At the r²SCAN level, Y2ReAl3 [P63/mmc] shows a bulk modulus B0 of 107 GPa.
According to r²SCAN, Ni5Ir2Zn [Fmm2] has a Ni 3d projected DOS at the Fermi level (states/eV per Ni atom) of 1.22, an Ir 5d projected DOS at the Fermi level (states/eV per Ir atom) of 1.13 and a Zn 3d projected DOS at the Fermi level (states/eV per Zn atom) of 0.011.
At the r²SCAN level, Bi2O10Se3 [#15] shows a dω/dP of the highest-frequency phonon of 7.0 cm-1/GPa, a −∂ln ν/∂ln V for the topmost phonon mode of 0.27, a minimum mode Grüneisen parameter γ_min (ω ≥ 50 cm-1) of -2.7 and a bulk modulus of 34 GPa.
According to r2SCAN+rVV10 shifted to the HSE06 gap, C2H8AuClN4S2 [C2/c] has a refractive index at 589 nm in a direction 28° from the a axis of 1.78, an index of refraction for b-polarized light (589 nm) of 2.06 and a n at 589 nm along the indicatrix axis 38° from the crystallographic c axis of 2.10.
At the r²SCAN level, Ag2IrMg8 [#71] shows a mean Mg Bader volume of 7.5 Å³, a mean Ir Bader volume of 58.6 Å³ and a mean Ag Bader volume of 45.6 Å³.
At the r²SCAN level, Ni2SiTi [#63] shows a ΔEf of -0.7 eV atom⁻¹.
At the r²SCAN level, Ru3Pt [P-6m2] shows a width of the photon-energy range with hyperbolic dispersion of 0.00 eV and an avg. Im ε_inter for λ from 800 to 2500 nm of 81.
At the r²SCAN level, antimony-121 Mössbauer spectra of GaMg14Sb [#187] shows a Sb isomer shift relative to InSb of -0.98 mm/s, an eQV_zz(Sb) of -3.53 mm/s, a principal component of the electric field gradient at the antimony site of 8.06 ×10²¹ V/m² and an electric field gradient asymmetry η at the antimony nucleus of 0.00.
At the PBEsol level, Cd5S3Te2 [Imm2] shows a lowest optical-branch frequency at the BZ center (negative for an imaginary mode) of 29.49 cm^-1, a lattice thermal conductivity (κxx + κyy + κzz)/3 at 300 K of 3.914 W m-1 K-1 and a directionally averaged lattice thermal conductivity at 300 K without isotope scattering of 3.967 W m-1 K-1.
According to r²SCAN, As6Ni4Sn7 [#148] has a ΔEf of -0.1 eV atom⁻¹.
At the r²SCAN level, manganese tetraboride [#58] shows a thermal expansion coefficient along the a axis at 300 K of 6.9 10⁻⁶/K, a linear thermal expansion coefficient αb at 300 K of 3.1 10⁻⁶/K and a linear thermal expansion coefficient along the c axis at 300 K of 5.2 10⁻⁶/K.
According to r²SCAN, a N4Sc4Zr(0001) slab [#166] has a surface energy γ of 1.6 J m-2.